First-principles data

Crystal & Space group & Case & Method & Remark & DOS near EF (about ±0.2 eV) [states/eV per atom] \\
\hline
Ti4Mo & I4/m & (100) surface, 10.7 Å film & HSEsol & - & 0.981 \\
BaPdGa6 & P4/mmm & +1% biaxial strain in the (001) plane & LDA & doubtful & 0.366 \\